{"formula": "Mg2In2Se4S", "sg": "P-3m1", "xc": "r2SCAN+rVV10", "cell volume per atom [A^3/atom]": 24.8}
{"formula": "Mg4ZnHgAs4", "sg": "P3m1", "case": "-4.5% uniaxial strain along [0001]", "xc": "LDA", "onset energy of strong light absorption (abs. coeff. 10/μm) [eV]": 1.326, "reflectance at 589 nm [%]": 44.23, "index of refraction at 589 nm": 4.566, "extinction coefficient k at 589 nm": 1.329, "index of refraction at 193 nm": 0.915, "extinction coefficient k at 193 nm": 2.473}
{"formula": "RbAgSnBi2", "sg": "I4mm", "xc": "r2SCAN", "cell volume per atom [A^3/atom]": 32.4}
{"formula": "Zn2Ni3O8", "sg": "C2/m", "xc": "r2SCAN+U", "vibrational Helmholtz energy A_vib at 50 K [meV per atom]": 78, "vibrational Helmholtz energy A_vib at 100 K [meV per atom]": 78, "vibrational Helmholtz energy A_vib at 200 K [meV per atom]": 71, "vibrational Helmholtz energy A_vib at 298 K [meV per atom]": 59, "vibrational Helmholtz energy A_vib at 600 K [meV per atom]": -12, "vibrational Helmholtz energy A_vib at 1000 K [meV per atom]": -161}
{"formula": "LuAl", "sg": "Pbcm", "xc": "r2SCAN", "B0 [GPa]": 74}
{"formula": "Cu2In2TeS3", "sg": "C2", "xc": "r2SCAN with spin–orbit coupling", "remark": "The undoped crystal's own electrons and holes change the coefficient by 10 μV/K or more up to 10¹⁹ per cm³ at 600 K and up to 10²⁰ at 900 K, and the second set's often at heavier doping and lower temperature too. Those values, of which some even have their sign reversed, hang on the gap, and on giving electrons and holes the same relaxation time. r2SCAN usually makes a gap too narrow. HSE06 gives these bands a gap of 1.01 eV", "undoped electrical conductivity over relaxation time along the best-conducting direction at 300 K [×10¹⁸ per Ω m s]": 0.0033, "undoped electrical conductivity over relaxation time along the best-conducting direction at 600 K [×10¹⁸ per Ω m s]": 0.21, "undoped electrical conductivity over relaxation time along the best-conducting direction at 900 K [×10¹⁸ per Ω m s]": 1.0, "undoped σ/τ along the second-best conducting axis at 300 K [×10¹⁸ per Ω m s]": 0.0030, "undoped σ/τ along the second-best conducting axis at 600 K [×10¹⁸ per Ω m s]": 0.20, "undoped σ/τ along the second-best conducting axis at 900 K [×10¹⁸ per Ω m s]": 0.93}
{"formula": "ScZr5N4", "sg": "C2/m", "case": "(001) surface, ending in Zr over Zr and N", "xc": "r2SCAN", "electron work function [eV]": 3.60}
{"formula": "Mg3Pb2HgS6", "sg": "P3m1", "xc": "r2SCAN", "cell volume per atom [A^3/atom]": 27.0}
{"formula": "C8H24O12Si8", "sg": "R-3", "xc": "r2SCAN+rVV10", "number of electrons in occupied 1s states per H atom": 0.8, "barycentre of the filled part of the H 1s band referenced to the valence band edge Ev [eV]": -4.86, "number of electrons in occupied 3p states per Si atom": 1.1, "barycentre of the filled part of the Si 3p band referenced to the valence band edge Ev [eV]": -4.39, "number of electrons in occupied 2p states per C atom": 3.7, "barycentre of the filled part of the C 2p band referenced to the valence band edge Ev [eV]": -2.42}
{"formula": "fluorite-type cobalt disilicide", "case": "vacancy-mediated W diffusion on the Co sublattice", "xc": "r2SCAN", "migration barrier for 3D percolation [eV]": 2.68, "maximum saddle-point energy of jumps in which the solute moves [eV]": 2.48}
{"formula": "BaMg2AgAu4", "sg": "R-3m", "xc": "r2SCAN", "absorptive part ε2 of the interband dielectric function averaged from 800 to 2500 nm": 37}
{"formula": "Mg2Cd2TeSe3", "sg": "C2", "case": "Te on Se's site, site 4c at 0.25 0.24 0.26, in the growth that favours it most", "xc": "r2SCAN+rVV10 with HSE06 band edges", "formation energy at the VBM for charge state +2 [eV]": 0.63, "formation energy at the VBM for charge state +1 [eV]": 0.14, "formation energy at the VBM for charge state 0 [eV]": 0.25}